Compound, Symmetry, Theory, Result
Bi2SrS6, No. 162, HSE06 hybrid DFT, cell volume 251.8 Å³; number of atoms in the cell 9; volume per atom 27.98 Å³
PbCdSr2, No. 225, r2SCAN meta-GGA, cell volume V 537.0 Å³; number of atoms in the cell 16
MgZrPtAg, F-43m, TM, cell volume 283.5 Å³; number of atoms in the cell 16
Ca2SeS, P-4m2, r²SCAN+rVV10, cell volume 130.8 Å³; number of formula units Z 1